crystal; space group; case; functional; remark; result
rhombohedral Hf1 Ta2 W4; R-3m, rhombohedral; -; r2SCAN meta-GGA; -; formation energy -0.1 eV per atom
tetragonal Os1 Ta6 V1; I4/mmm, tetragonal; -; r2SCAN meta-GGA; -; "sizes of spin moments (with spin-orbit coupling, V) 1.01 μB; net spin moment (with spin-orbit coupling) 1.06 μB per formula unit"
orthorhombic Br8 Sn1 Sr3; C222, orthorhombic; -; r2SCAN+rVV10; -; "electrons per atom (filled shells, Sn 5s) 2.0; band centre from the valence band top (filled shells, Sn 5s) -4.81 eV; electrons per atom (filled shells, Sn 5p) 1.5; electrons per atom (filled shells, Br 4p) 5.7; band centre from the valence band top (filled shells, Br 4p) -2.09 eV"
Sr2VN3; C2/c; -; GW (G₀W₀@r2SCAN); -; "quasiparticle weight at valence top 0.74; quasiparticle weight at conduction bottom 0.74"
monoclinic K5 O3 Rb1; C2/m, monoclinic; -; r2SCAN+rVV10; -; "hole mass (at 12° from [10−1]) 2.2 m_e; hole mass (along [101]) 8.4 m_e; hole mass (along b) 21 m_e"
orthorhombic C4 Gd4 Ni13; Cmmm, orthorhombic; -; r2SCAN meta-GGA; -; "electrons per atom (filled shells, C 2p) 3.4; band centre from the Fermi level (filled shells, C 2p) -5.49 eV"
hexagonal C1 Cr2 Ga1; P63/mmc, hexagonal; 300 K; r2SCAN meta-GGA; "metallic, and in good metals electrons carry most of the heat; the lattice part leaves out scattering by electrons, so may be too high"; "lattice thermal conductivity 14 W/(m K); isotopically pure lattice thermal conductivity 14 W/(m K); lattice thermal conductivity in 100 nm grains 9.3 W/(m K); lattice thermal diffusivity 4.8 mm²/s; isochoric heat capacity 2.81 MJ/(m³ K); heat capacity weighted anharmonic linewidth percent of frequency 0.79"
Rb2AuCuTe2; -; (100) film, about 8 Å thick (on the ordered crystal's own axes), with Tl for the outermost Rb; DFT (PBEsol); -; electron affinity 4.3 eV
orthorhombic Ni3 Pt1 Si4; Pmm2, orthorhombic; -; r2SCAN meta-GGA; -; states at the Fermi level 0.25 per eV per atom
amorphous Ta62Ba15Zr13Ge10 oxide; -; -; r2SCAN+rVV10; a learned potential made the glass; "density 6.899 g/cm³; Young's modulus 85.842 GPa; mean coordination of the cations 6.161; mean bond length 2.166 Å; formation energy -3.060 eV/atom"
cubic Cr6 Ga1 Si1; Pm-3, cubic; -; r2SCAN meta-GGA; -; "states at the Fermi level per eV per atom of its element (Cr 3d) 0.48; states at the Fermi level per eV per atom of its element (Ga 4s) 0.012; states at the Fermi level per eV per atom of its element (Ga 4p) 0.10; states at the Fermi level per eV per atom of its element (Si 3p) 0.10"
trigonal Ni1 O6 Sb1 V1; P-31c, trigonal; -; r2SCAN+U; -; "shear modulus 72.7 GPa; Young's modulus 189 GPa; Poisson ratio 0.30; density 5.67 g/cm³; hydrostatic bulk modulus 145 GPa; universal anisotropy index 0.38"
tetragonal Co5 Hf4 Zn1; P4/mmm, tetragonal; -; r2SCAN meta-GGA; -; "electrons per atom (filled shells, Hf 5d) 3.2; band centre from the Fermi level (filled shells, Hf 5d) -2.67 eV; electrons per atom (filled shells, Co 3d) 7.8; band centre from the Fermi level (filled shells, Co 3d) -2.40 eV; electrons per atom (filled shells, Zn 3d) 9.9; band centre from the Fermi level (filled shells, Zn 3d) -7.42 eV"
Ca2PdPt4Ga3; P-4m2; -; r2SCAN meta-GGA; -; "plasma frequency 3.67 eV; rms Fermi velocity 4.40 ×10⁵ m/s; resistivity times mean free path 18.1 ×10⁻¹⁶ Ω m²; lowest plasma frequency 3.44 eV; highest plasma frequency 3.78 eV; resistivity times mean free path along best axis 17.7 ×10⁻¹⁶ Ω m²"
triclinic Ba4 Bi2 O9; P-1, triclinic; -; derived from DFT (r2SCAN); -; band gap of the r2SCAN run from which G0W0 starts 1.36 eV
monoclinic Br4 O1 Pb1 V1; C2, monoclinic; -; r2SCAN+U+rVV10 shifted to the HSE06 gap; -; "refractive index at long wavelengths 2.29; electronic permittivity 5.22; refractive index at 589 nm 2.40; birefringence at long wavelengths 0.103; birefringence at 589 nm 0.128; onset of direct absorption at 1 per μm 2.93 eV"
L10 PtZn; P4/mmm; -; r2SCAN meta-GGA; -; nearest neighbours (Pt–Zn) 2.66 Å
tetragonal C4 Hg1 Mn1 N4 S4; I-4, tetragonal; -; r2SCAN meta-GGA; -; elastic constant (C16) -0.4 GPa
WSi2N4 monolayer supported on Pd(100); -; -; r2SCAN+rVV10; -; "unrelaxed work of separation 0.691 J/m²; spacing 2.538 Å; work function of the contact 5.148 eV; change of vacuum level on adding the sheet -1.192 eV"
tetragonal In1 Sn1 Zn1; P4/nmm, tetragonal; -; PET-OMAD-S (machine-learned potential); doubtful: the cell is unstable against strain in DFT; "elastic constant C11 48.93 GPa; elastic constant C12 50.07 GPa; elastic constant C13 43.52 GPa; elastic constant C33 69.74 GPa; elastic constant C44 4.97 GPa"
cubic Al6 Cl1 F1 O24 Si6 Tl8; P23, cubic; temperature: 300; HSE06 hybrid DFT; -; lattice thermal conductivity along c at 300 K by the Boltzmann equation in HSE06 1.18 W/(m K)
C3H10I3NO3Pb; C2; -; r2SCAN+rVV10 shifted to the HSE06 gap; -; "onset of direct absorption at 1 per μm 2.88 eV; calculated onset above band gap 0.06 eV; onset of direct absorption at 10 per μm 2.98 eV; direct absorption at 589 nm 0.00 per μm; efficiency of an ideal solar cell 0.5 μm thick by direct absorption 5.9 %"
triclinic C8H14N4O6P2; P-1, triclinic; -; r2SCAN+rVV10; -; formation energy -0.6 eV per atom
Cd1 In1 Sb1 Se1; -; film with its surfaces parallel to the (11-20) planes, roughly 9 angstroms thick, using the ordered phase's crystallographic axes, outermost antimony atoms replaced by arsenic; HISS+SOC; -; electron affinity 3.9 eV